DFT results

According to r2SCAN meta-GGA, Ag3Sn [Pmm2] has a stiffness matrix element C11 of 109 GPa, a stiffness matrix element C12 of 65.6 GPa, a stiffness matrix element C13 of 76.9 GPa, a stiffness matrix element C22 of 141 GPa, a stiffness matrix element C23 of 63.9 GPa and a stiffness matrix element C33 of 100 GPa. According to r2SCAN meta-GGA, Ti3Pd2In3 [P-62m] has a stiffness matrix element C11 of 195 GPa, a stiffness matrix element C12 of 88.6 GPa, a stiffness matrix element C13 of 79.8 GPa, a stiffness matrix element C33 of 186 GPa and a stiffness matrix element C44 of 59.4 GPa. At the r2SCAN+U level, Na3Ni(CO3)(PO4) [P21/m] shows a stiffness matrix element C44 of 5.4 GPa, a stiffness matrix element C55 of 43.5 GPa, a stiffness matrix element C66 of 30.4 GPa, a stiffness matrix element C15 of 8.1 GPa, a stiffness matrix element C25 of 4.6 GPa and a stiffness matrix element C35 of 0.9 GPa. At the r2SCAN meta-GGA level, Li2CaHfF8 [I-4] shows a stiffness matrix element C16 of 11.8 GPa. According to r2SCAN meta-GGA, La2ZnRuO6 [R-3] has a stiffness matrix element C15 of -1.5 GPa. According to r2SCAN meta-GGA, Zr3NbAl2C2 [P3m1] has a stiffness matrix element C11 of 277 GPa, a stiffness matrix element C12 of 63.2 GPa, a stiffness matrix element C13 of 88.3 GPa, a stiffness matrix element C33 of 246 GPa, a stiffness matrix element C44 of 109 GPa and a stiffness matrix element C14 of -0.1 GPa. At the r2SCAN+rVV10 level, In2TaF8 [P-1] shows a stiffness matrix element C11 of 77.4 GPa, a stiffness matrix element C12 of 14.7 GPa, a stiffness matrix element C13 of 10.1 GPa, a stiffness matrix element C22 of 46.0 GPa, a stiffness matrix element C23 of 27.0 GPa and a stiffness matrix element C33 of 61.0 GPa. According to r2SCAN meta-GGA, Pb2PtO6 [Pnnm] has a stiffness matrix element C11 of 91.7 GPa, a stiffness matrix element C12 of 67.3 GPa, a stiffness matrix element C13 of 98.7 GPa, a stiffness matrix element C22 of 269 GPa, a stiffness matrix element C23 of 91.8 GPa and a stiffness matrix element C33 of 217 GPa. At the r2SCAN meta-GGA level, Zr3Cu2Si4 [C2/m] shows a stiffness matrix element C46 of 8.8 GPa. At the r2SCAN meta-GGA level, IrAgZn4 [C2/m] shows a stiffness matrix element C44 of 59.2 GPa, a stiffness matrix element C55 of 44.5 GPa, a stiffness matrix element C66 of 59.6 GPa, a stiffness matrix element C15 of -22.4 GPa, a stiffness matrix element C25 of -6.0 GPa and a stiffness matrix element C35 of 33.9 GPa. According to r2SCAN+rVV10, NiMnTe4 [P2/m] has a stiffness matrix element C46 of -6.9 GPa. According to r2SCAN meta-GGA, SnGe4Se5 [C2/m] has a stiffness matrix element C11 of 96.3 GPa, a stiffness matrix element C12 of 44.4 GPa, a stiffness matrix element C13 of 26.1 GPa, a stiffness matrix element C22 of 113 GPa, a stiffness matrix element C23 of 15.4 GPa and a stiffness matrix element C33 of 125 GPa. According to r2SCAN+rVV10, Sr3GeSe4 [Pmn2_1] has a stiffness matrix element C11 of 102 GPa, a stiffness matrix element C12 of 11.5 GPa, a stiffness matrix element C13 of 11.6 GPa, a stiffness matrix element C22 of 99.8 GPa, a stiffness matrix element C23 of 13.4 GPa and a stiffness matrix element C33 of 99.9 GPa. According to r2SCAN meta-GGA, La3BiO4Se3 [Amm2] (remark: elastically unstable) has a stiffness matrix element C44 of 38.9 GPa, a stiffness matrix element C55 of -17.7 GPa and a stiffness matrix element C66 of 42.2 GPa. At the r2SCAN meta-GGA level, La2Pd4ZnAl3 [P-4m2] shows a stiffness matrix element C11 of 128 GPa, a stiffness matrix element C12 of 79.7 GPa, a stiffness matrix element C13 of 93.8 GPa, a stiffness matrix element C33 of 124 GPa, a stiffness matrix element C44 of 22.2 GPa and a stiffness matrix element C66 of 0.9 GPa. According to r2SCAN meta-GGA, ScP3O9 (scandium metaphosphate) [Cc] has a stiffness matrix element C46 of 4.4 GPa. At the r2SCAN meta-GGA level, YZr4N6 [Cmcm] shows a stiffness matrix element C44 of 120 GPa, a stiffness matrix element C55 of 96.5 GPa and a stiffness matrix element C66 of 156 GPa. At the r2SCAN+rVV10 level, C13H16Ru [P-1] shows a stiffness matrix element C44 of 5.2 GPa, a stiffness matrix element C55 of 6.4 GPa, a stiffness matrix element C66 of 7.5 GPa, a stiffness matrix element C14 of -0.6 GPa, a stiffness matrix element C15 of -1.7 GPa and a stiffness matrix element C16 of 3.4 GPa. According to r2SCAN meta-GGA, HfTi2O [Cmmm] has a stiffness matrix element C11 of 292 GPa, a stiffness matrix element C12 of 86.5 GPa, a stiffness matrix element C13 of 59.7 GPa, a stiffness matrix element C22 of 345 GPa, a stiffness matrix element C23 of 97.4 GPa and a stiffness matrix element C33 of 335 GPa. At the r2SCAN meta-GGA level, Y2ZrCo2 [Immm] shows a stiffness matrix element C44 of 24.4 GPa, a stiffness matrix element C55 of 47.4 GPa and a stiffness matrix element C66 of 39.2 GPa. At the r2SCAN meta-GGA level, Ba2PdHfO6 [Fm-3m] shows a stiffness matrix element C11 of 334 GPa, a stiffness matrix element C12 of 85.1 GPa and a stiffness matrix element C44 of 92.0 GPa. At the r2SCAN meta-GGA level, Ca2CuGa2 [C2/m] shows a stiffness matrix element C11 of 71.2 GPa, a stiffness matrix element C12 of 40.2 GPa, a stiffness matrix element C13 of 35.0 GPa, a stiffness matrix element C22 of 92.8 GPa, a stiffness matrix element C23 of 32.9 GPa and a stiffness matrix element C33 of 89.0 GPa. According to r2SCAN+rVV10, SrYAgTe3 [Cmcm] has a stiffness matrix element C44 of 1.6 GPa, a stiffness matrix element C55 of 22.7 GPa and a stiffness matrix element C66 of 31.7 GPa. At the r2SCAN+U level, CrP3O9 [C2/c] shows a stiffness matrix element C46 of 5.5 GPa. According to r2SCAN meta-GGA, PtGe (platinum monogermanide) [P6_3/mmc] has a stiffness matrix element C11 of 210 GPa, a stiffness matrix element C12 of 152 GPa, a stiffness matrix element C13 of 109 GPa, a stiffness matrix element C33 of 363 GPa and a stiffness matrix element C44 of 57.5 GPa. At the r2SCAN meta-GGA level, Ba5Rh2Zn5 [C2/m] shows a stiffness matrix element C44 of 12.1 GPa, a stiffness matrix element C55 of 11.5 GPa, a stiffness matrix element C66 of 12.9 GPa, a stiffness matrix element C15 of 2.4 GPa, a stiffness matrix element C25 of 1.4 GPa and a stiffness matrix element C35 of 3.0 GPa. At the r2SCAN+rVV10 level, Rb2Se5 [P2_12_12_1] shows a stiffness matrix element C44 of 6.6 GPa, a stiffness matrix element C55 of 8.0 GPa and a stiffness matrix element C66 of 8.1 GPa. At the r2SCAN meta-GGA level, Mg3RhIn [Cmcm] shows a stiffness matrix element C11 of 115 GPa, a stiffness matrix element C12 of 38.4 GPa, a stiffness matrix element C13 of 60.4 GPa, a stiffness matrix element C22 of 120 GPa, a stiffness matrix element C23 of 59.5 GPa and a stiffness matrix element C33 of 80.5 GPa. At the r2SCAN+rVV10 level, Sr2ScGeSe5 [Cmc2_1] shows a stiffness matrix element C11 of 110 GPa, a stiffness matrix element C12 of 28.3 GPa, a stiffness matrix element C13 of 30.9 GPa, a stiffness matrix element C22 of 64.4 GPa, a stiffness matrix element C23 of 29.9 GPa and a stiffness matrix element C33 of 60.0 GPa. At the r2SCAN meta-GGA level, Mg2Ni3In2 [R3m] shows a stiffness matrix element C11 of 171 GPa, a stiffness matrix element C12 of 76.0 GPa, a stiffness matrix element C13 of 55.6 GPa, a stiffness matrix element C33 of 167 GPa, a stiffness matrix element C44 of 52.8 GPa and a stiffness matrix element C14 of -5.7 GPa. According to r2SCAN+rVV10, MgGeF4 [C2] has a stiffness matrix element C44 of 27.3 GPa, a stiffness matrix element C55 of 16.7 GPa, a stiffness matrix element C66 of 6.9 GPa, a stiffness matrix element C15 of 2.4 GPa, a stiffness matrix element C25 of -7.3 GPa and a stiffness matrix element C35 of -0.5 GPa. At the r2SCAN meta-GGA level, TaVMn [Imma] shows a stiffness matrix element C44 of 89.5 GPa, a stiffness matrix element C55 of 100 GPa and a stiffness matrix element C66 of 102 GPa.